Sr2CuCoO4 in P42/mcm by r²SCAN → magnetic moment per formula unit 0.00 μB
TiTaNb in P4/nmm, tetragonal by r²SCAN → total magnetic moment per formula unit 0.00 μ_B
beta-LiAlH4 by r²SCAN → total magnetic moment 0.00 μB per formula unit
La3TiBi5 in P63/mcm by GGA-PBE → M_tot 0.00 μB per formula unit